1. Pd₇Pt₄Ag (space group #164): r2SCAN formation energy -0.03 eV/atom
2. V₅Se₄ (space group #87): PET-OMAD-S (machine-learned potential) volume per atom 15.3 Å3/atom
3. BaSrScHfO₆ (space group #216): PBEsol bulk modulus B_0 144 GPa
4. PbHg₃S₄ (space group #215): LDA elastic stiffness c44 5.36 GPa, Voigt-Reuss-Hill Poisson ratio ν_VRH 0.458, polycrystalline longitudinal sound velocity 3.108 km s⁻¹, v_t (polycrystal) 0.870 km s⁻¹, Debye temperature (elastic) 98.52 K
5. Ni₂Au (space group #227): r2SCAN spectral reflectance R(λ) at 450 nm 52 %, spectral reflectance R(λ) at 550 nm 60 %, spectral reflectance R(λ) at 633 nm 63 %, spectral reflectance R(λ) at 650 nm 63 %
6. ScAlSi (space group #139): rVV10 electronic density of states near the Fermi level (within about 0.2 eV) 0.436 states/eV per atom
7. Ti₆AgAu (space group #200), 1:1 superlattice: rSCAN electronic density of states near the Fermi level (within about 0.4 eV) 1.093 states/eV per atom
8. Cd₂Zn₃S₃Te₂ (space group #8): r2SCAN volume per atom 25.0 Å3/atom
9. Tl₂SiS₃ (space group #2), N_S, Wyckoff position 2i (0.48, 0.75, 1.0), at the chemical potential limit that most favours the defect: r²SCAN+rVV10 with HSE06 band edges (remark: further charges may be stable) formation energy in the 0 charge state with the Fermi level at the valence band maximum 2.36 eV, formation energy in the -1 charge state with the Fermi level at the valence band maximum 2.83 eV
10. Ti₂In₅/Si (111): r2SCAN interfacial energy γ 0.86 J/m^2
11. Cs2Pd(CO3)2 (space group C2/m): r2SCAN E_g (r2SCAN, no SOC) 1.15 eV
12. Sn2SeTe (space group Cm): rev-vdW-DF2 (remark: doubtful: the gap is so narrow that the bands may be inverted) direction-averaged hole mass m_h (harmonic mean) 0.127 m_e